DFT results

trigonal CoCuSn2 (#164)
functional: SOGGA
unit cell volume: 68.32 Å³
number of formula units Z: 1

B11 ZrAg (P4/nmm)
functional: DFT (PBEsol)
unit cell volume: 77.51 Å³
number of atoms in the cell: 4

monoclinic FeMnSe3 (#11)
functional: PET-OMat-S (machine-learned potential)
unit cell volume: 186.6 Å³
number of formula units Z: 2

cubic PdCuZn2 (#225)
functional: DFT (r2SCAN)
unit cell volume (16 atoms): 212.8 Å³

LiNiH3 (Cmmm)
functional: DFT (r2SCAN)
unit cell volume (10 atoms): 72.90 Å³

tetragonal Na2TaNbO6 (#123)
functional: AM05
unit cell volume: 123.6 Å³
number of formula units Z: 1

orthorhombic Sn2SeTe (#25)
functional: PET-OMat-S (machine-learned potential)
unit cell volume: 124.1 Å³
number of atoms in the cell: 4
volume per atom: 31.03 Å³

altaite (PbTe)
functional: MACE-MPA-0 (machine-learned potential)
unit cell volume (8 atoms): 283.0 Å³

Ni2O3 (R-3c)
functional: r2SCAN+U
unit cell volume (hexagonal axes, 30 atoms): 273.3 Å³

orthorhombic Zr2Ti2Zn2GaSi (#21)
functional: PET-MAD-S 1.6 (machine-learned potential)
unit cell volume (Z = 2): 266.2 Å³

trigonal KPb3(B3O6)(SO4)2 (#143)
functional: r2SCAN+rVV10
unit cell volume (23 atoms): 335.6 Å³

trigonal LiPdCrF6 (#163)
functional: PBE+U
unit cell volume: 216.2 Å³
number of atoms in the cell: 18

ZnSiPAs (R3m)
functional: DFT-LDA
unit cell volume (hexagonal axes): 236.6 Å³
number of formula units Z: 3

zincblende GaAs (#216)
functional: PET-MAD-S 1.6 (machine-learned potential)
unit cell volume: 182.5 Å³
number of formula units Z: 4

rhombohedral ArSi3O6 (#166)
functional: DFT (r2SCAN)
unit cell volume (hexagonal axes, 60 atoms): 919.2 Å³

TaMn2 Laves phase
functional: DFT-LDA
unit cell volume (Z = 4): 148.3 Å³